Computed values

According to PBEsol+DMFT, NbCo₆Ti₅ [Cmmm, No. 65] (at a pressure of 2 GPa) has a γel of 74.40 mJ/(mol K²).
According to PBEsol+DMFT, Hf₂MoAg [P4/mmm, No. 123] has a γel of 7.744 mJ/(mol K²).
At the PBEsol+DMFT level, V₂MoS₆ [P1̄, No. 2] shows a γel of 26.667 mJ/(mol K²).
According to PBEsol+DMFT, VZnGa₂ [I4̄m2, No. 119] (-1.2% uniaxial deformation along [001]) has a γel of 6.856 mJ/(mol K²).
At the PBEsol+DMFT level, Ru₃Al [Fm3̄m, No. 225] shows a γel of 21.500 mJ/(mol K²).
According to PBEsol+DMFT, TiRuO₄ [P2₁/c, No. 14] has a γel of 30.780 mJ/(mol K²).
At the PBEsol+DMFT level, Nb₃Mo₂CrC₆ [C2/m, No. 12] shows a γel of 25.98 mJ/(mol K²).
According to PBEsol+DMFT, VW [Fd3̄m, No. 227] (m/n superlattice, m = 2, n = 2) has a γel of 5.696 mJ/(mol K²).